| compound | space group | theory | result |
|---|---|---|---|
| La$_{5}$Cu$_{4}$P$_{4}$O$_{4}$Cl$_{2}$ | I4/mmm, no. 139 | r²SCAN | unit cell volume 675.3 Å³; number of formula units Z 2; volume per atom 17.77 Å³ |
| orthorhombic ZnSb | Pbca, no. 61 | HSE06+D3 | unit cell volume 372.2 Å³; number of atoms in the cell 16 |
| Ho$_{7}$FeI$_{12}$ | R$\bar{3}$, no. 148 | r2SCAN+rVV10 | unit cell volume (hexagonal axes, Z = 3) 2138 Å³; volume per atom 35.63 Å³ |
| LiAgF$_{6}$ | R$\bar{3}$, no. 148 | r²SCAN | unit cell volume (hexagonal axes, 24 atoms) 284.9 Å³ |
| K2Li4SbAs | Pmm2 | r²SCAN | unit cell volume 203.6 Å³; number of formula units Z 1 |
| wurtzite SiGe | - | GFN1-xTB (tight binding) | unit cell volume 92.64 Å³; number of formula units Z 2 |
| InAsTe$_{3}$ | R3m, no. 160 | optB86b-vdW | unit cell volume (hexagonal axes, 15 atoms) 440.2 Å³ |
| Ta3WS6 | R3 | r²SCAN | unit cell volume (hexagonal axes) 527.7 Å³; number of formula units Z 3; volume per atom 17.59 Å³ |